DFT results

We ran r2SCAN on Sc2V2Ge2N in I4/mmm and found that its ΔH_f is -1.03 eV atom⁻¹.
We ran r2SCAN on AlMnY in No. 74 and found that its ΔH_f is -0.38 eV atom⁻¹.
When Zr2TeO7 in No. 14 is calculated with r2SCAN, the ΔH_f is -2.57 eV atom⁻¹.
When MnScB4 in No. 55 is calculated with r2SCAN, the ΔH_f is -0.71 eV atom⁻¹.
When CaNi3ZnAl in P2/m is calculated with OFR2, the ΔH_f is -0.35 eV atom⁻¹.
We ran PBEsol on Al2Ga2B3Sb7 in No. 160 and found that its ΔH_f is 0.26 eV atom⁻¹.
We ran r2SCAN on CrFe3Rh12 in P4/mmm and found that its ΔH_f is -0.12 eV atom⁻¹.
We ran r2SCAN+rVV10 on C6H18N4O6 in P21/c and found that its ΔH_f is -0.35 eV atom⁻¹.
We ran PET-OMat (a learned potential that was trained on PBE), at its own relaxed structure and not DFT's on hexagonal ReB2 in No. 194 and found that its ΔH_f is -0.42 eV atom⁻¹.
When Pb2Cs2AsP in No. 160 is calculated with PBEsol, the ΔH_f is -0.30 eV atom⁻¹.
When CdZn8Fe3P8O32 in No. 2 is calculated with r2SCAN+U, the ΔH_f is -2.20 eV atom⁻¹.
We ran BLYP on Cs2CuCl4 in Pnma and found that its ΔH_f is -1.48 eV atom⁻¹.
We ran r2SCAN+U on WAcO4 in No. 15 and found that its ΔH_f is -2.92 eV atom⁻¹.
We ran RPA@r2SCAN on ZrGa2 in P6/mmm and found that its ΔH_f is -0.54 eV atom⁻¹.
We ran PBEsol on Rh2MnYLa in No. 59 (superlattice, 2/2 stacking) and found that its ΔH_f is -0.47 eV atom⁻¹.
We ran r2SCAN+U on TiNaFr2F6 in No. 12 and found that its ΔH_f is -3.33 eV atom⁻¹.
When V4RuIr5 in P4/mmm is calculated with r2SCAN, the ΔH_f is -0.45 eV atom⁻¹.
We ran r2SCAN on Nd2(HPO3)3·H2O in P21/c and found that its ΔH_f is -2.25 eV atom⁻¹.
We ran r2SCAN on kyawthuite (SbBiO4) and found that its ΔH_f is -1.45 eV atom⁻¹.
We ran r2SCAN on PbSnP2O8 in No. 14 and found that its ΔH_f is -2.18 eV atom⁻¹.
We ran r2SCAN on ZrCs2ClBr5 in No. 107 and found that its ΔH_f is -2.09 eV atom⁻¹.
We ran r2SCAN on Ir2MgSc in No. 225 and found that its ΔH_f is -0.77 eV atom⁻¹.
We ran vdW-DF2 on In4Se5S3 in No. 8 (Cm atomic arrangement with 52% mixed pairs) (remark: doubtful: it includes the strain energy of another functional's geometry) and found that its ΔH_f is -0.30 eV atom⁻¹.
When Fe2ZnAsO4 in No. 15 is calculated with r2SCAN+U, the ΔH_f is -1.10 eV atom⁻¹.
We ran r2SCAN on Sc2CoNiGa4 in Amm2 and found that its ΔH_f is -0.59 eV atom⁻¹.
When BiLa3O6 in No. 148 is calculated with r2SCAN, the ΔH_f is -3.05 eV atom⁻¹.
We ran r2SCAN+rVV10 on C12H12BIN2O3 in P-1 and found that its ΔH_f is -0.31 eV atom⁻¹.
When double perovskite He2CaZrF6 is calculated with r2SCAN, the ΔH_f is -3.29 eV atom⁻¹.
We ran r2SCAN on PtMg2Sc in No. 63 and found that its ΔH_f is -0.69 eV atom⁻¹.
We ran r2SCAN on Al2CuRuMn in No. 107 and found that its ΔH_f is -0.44 eV atom⁻¹.
When Ba4P2ClBr in No. 10 is calculated with PBEsol, the ΔH_f is -1.68 eV atom⁻¹.
We ran r2SCAN on YMgIn2 in P4/mmm and found that its ΔH_f is -0.52 eV atom⁻¹.